Computed values

crystal; space group; method; high-frequency dielectric constant ε_∞
B2MgO4; #15; r2SCAN; 2.86